Q: What does MACE-MPA-0 (machine-learned potential) give for Fe6 Ge6 Mn1 (P6/mmm)?
A: The unit cell volume (13 atoms) is 175.2 Å³.

Q: What does LDA give for Ca2 Ga1 Mg1 N3 (Cm)?
A: The unit cell volume is 190.7 Å³ and the number of formula units Z is 2.

Task: estimate the vdW-DF3-opt2 result for As3 Ga1 In2 (Imm2).
Answer: cell volume V 320.9 Å³, number of atoms in the cell 12 and volume per atom 26.74 Å³

Q: What does HSE12s give for Au1 Ga2 Mg4 Pt3 (C2)?
A: The volume of the unit cell is 355.8 Å³, the number of atoms in the cell is 20 and the volume per atom is 17.79 Å³.

Q: What does PBEsol give for Ag2 B1 C2 Ga1 (P-6m2)?
A: The conventional cell volume is 73.64 Å³, the number of formula units Z is 1 and the volume per atom is 12.27 Å³.

Q: What does optB88-vdW give for α2-Ti₃Al?
A: The cell volume V (8 atoms) is 131.7 Å³.

Task: estimate the PBE+D3(BJ) result for NbReSn2S8 (Pmm2).
Answer: cell volume V 243.2 Å³ and number of atoms in the cell 12

Q: What does MACE-MPA-0 (machine-learned potential) give for Co1 Pd1 Pt2 Si8 (R-3m)?
A: The unit-cell volume (hexagonal axes, 36 atoms) is 558.8 Å³.

Q: What does PBEsol give for Au1 V1 (P4/nmm)?
A: The volume of the conventional unit cell (4 atoms) is 60.16 Å³ and the volume per atom is 15.04 Å³.

Q: What does PBE give for Al1 Cu1 Ir1 Ru1 (P4mm)?
A: The unit cell volume is 53.71 Å³ and the number of formula units Z is 1.

Task: estimate the PBEsol result for Ga4 P1 Sb3 (Pmm2).
Answer: volume of the conventional unit cell 209.6 Å³ and number of formula units Z 1

Task: estimate the MACE-MPA-0 (machine-learned potential) result for Mg2 O3 Zn1 (C2/m).
Answer: unit cell volume (Z = 4) 235.6 Å³

Task: estimate the r2SCAN result for Cu1 Ga4 Ir1 Sc2 (Amm2).
Answer: unit cell volume 260.0 Å³ and number of formula units Z 2

Task: estimate the HSE06 result for t-ZrO₂.
Answer: volume of the unit cell (6 atoms) 67.02 Å³

Q: What does PBEsol give for Al1 Ga3 In2 P6 (Cm)?
A: The cell volume is 523.9 Å³ and the number of atoms in the cell is 24.

Q: What does PET-OMat-S (machine-learned potential) give for ScAg8 (I4/mmm)?
A: The unit cell volume (18 atoms) is 327.6 Å³.